Calculations on tetragonal Mn2Mg2SeTe3 (P-4m2) (at the lattice parameters of Mg2Zn2SeTe3) with LDA yield a maximum site-projected spin moment of 4.716 μ_B. With r²SCAN + SOC, we obtain for orthorhombic Ca2RbCl5 (Immm) a spin-orbit-induced spin splitting in the valence band of 0.00 meV, a linear spin-splitting coefficient for holes of 0.00 eV Å, a spin splitting of the conduction band of 0.00 meV and a coefficient α of the linear-in-k spin splitting in the conduction band of 0.00 eV Å. Calculations on hexagonal VNb3Se6(0001) (P6322) (outermost layer a half-occupied layer of V, subsurface 3 Se) with r2SCAN yield a mean in-plane tensile surface stress of 0.2 N/m. Calculations on CsHgScSeS2 (Cmcm) with HSEsol yield a calculated energy band gap of 2.53 eV. Calculations on In3GaP4 (P-43m) with r2SCAN yield a slope of the VB edge energy vs. temperature at T = 300 K in a fixed cell of 0.13 meV/K, a fixed-lattice zero-point renormalisation of the valence band edge of 27 meV and an electron–phonon renormalisation of the valence band maximum at 300 K with fixed lattice parameters of 52 meV. With PET-OMat-S (machine-learned potential), we obtain for orthorhombic Ni2BaSi (Pmmn) a lowest zone-center optical phonon frequency (negative if imaginary) of 59.76 cm^-1. Calculations on electrons in the conduction band of monoclinic Ga2Ba3Sb4 (C2/m) with HSE06 + SOC yield a Seebeck coefficient α for a doping density of 1e+21/cm³ at 900 K of -26 μV K⁻¹. Calculations on SrPt2Ga5 (Immm) with r2SCAN yield an EFG Vzz (Sr) of 7.10 ×10²¹ V/m², a strontium electric field gradient (EFG) asymmetry parameter of 0.22, a size of the Sr NMR quadrupolar coupling CQ of 52.4 MHz and a highest ν_NQR(Sr) of 8.70 MHz. Calculations on trigonal Sn2Zn2CaSr(11-20) (P3m1) (9.3 Å slab) with r2SCAN (remark: doubtful) yield an E_surf of 0.89 J/m2. Calculations on KTeOF3 (P42/n) with r2SCAN yield a B0 of 25 GPa. Calculations on Cl on O's site in Mg4ZnO5 (C2/m) (site 4i at 0.4 0 0.1, in the growth that favours it most) with r²SCAN with HSE06 band edges (remark: further charges may be stable) yield a defect formation energy of the +1 charge state for EF at the valence band edge of -0.12 eV. Calculations on monoclinic SnIn2Au3 (P21/m) with r2SCAN yield a reflectance (λ = 450 nm) of 83 %, a reflectance (λ = 550 nm) of 83 %, a reflectance (λ = 633 nm) of 82 % and a reflectance (λ = 650 nm) of 83 %. Calculations on SrCu3P2 (C2/m) with r2SCAN yield a G of 47.1 GPa, a Young's modulus of 115 GPa, a Poisson coefficient of 0.22 and a D_calc of 5.86 g cm⁻³. Calculations on hexagonal ZnLi2Ge (P63/mmc) with r2SCAN yield a reflectance (λ = 450 nm) of 48 %, a reflectance (λ = 550 nm) of 43 %, a reflectance (λ = 633 nm) of 39 % and a reflectance (λ = 650 nm) of 38 %. Calculations on Cs2AgCmI6 (Fm-3m) with r²SCAN+rVV10 yield a 5p-projected electron count per Cs site in the occupied bands of 6.0, a centre of gravity of the occupied Cs 5p states with respect to the top of the valence band of -7.90 eV, a 4d-projected electron count per Ag site in the occupied bands of 9.9, a centre of gravity of the occupied Ag 4d states with respect to the top of the valence band of -2.82 eV, a Cm 6d orbital occupancy per atom of 2.0 and a Cm 5f orbital occupancy per atom of 7.2. With the Bethe-Salpeter equation for an X-ray absorption spectrum (on r²SCAN's bands), we obtain for tetragonal Pd2BiNaF8 (I422) a BSE absorption cross-section at the first F K-edge peak of 1.11 Mb. Calculations on hexagonal PtZrP (P-6m2) with r2SCAN yield an average Bader charge of Zr of 1.82 e, an average Bader charge of Pt of -1.25 e and an average Bader charge of P of -0.57 e. With r²SCAN+rVV10, we obtain for monoclinic Zr2As2O12S (Pc) a G of 29 GPa and a Young's modulus of 67 GPa. With r²SCAN+rVV10, we obtain for fcc Cu(111) grown on orthorhombic GeS(100) a shortest interatomic distance across the interface of 2.41 angstrom and an interfacial dipole shift of 0.738 eV. Calculations on orthorhombic RhCo2Rb2S4 (Fmmm) with r2SCAN yield a Co magnetic moment of 1.17 μ_B, a Rh magnetic moment of 0.44 μ_B and a S magnetic moment of 0.04 μ_B. Calculations on monoclinic RhGeTe4 (C2/m) with r²SCAN+rVV10 (remark: metallic, and in good metals electrons carry most of the heat) yield a bulk/shear modulus ratio of 2.41, a vl of 3.41 km s⁻¹, a vt of 1.76 km s⁻¹, an average acoustic velocity of 1.97 km s⁻¹, a Debye characteristic temperature of 200 K and a glass limit of κ_lat of 0.45 W m-1 K-1. With r2SCAN, we obtain for tetragonal Nb4Si (P4bm) a net magnetization of 0.00 μB per atom. With r²SCAN+rVV10, we obtain for Ba2In3Bi2 (C2/m) an average Bader charge of Ba of 1.25 e, an average Bader charge of In of -0.23 e and an average Bader charge of Bi of -0.90 e. With PBEsol, we obtain for TiAgB (Cmcm) a lowest zone-center optical phonon frequency (negative if imaginary) of 150.2 cm^-1.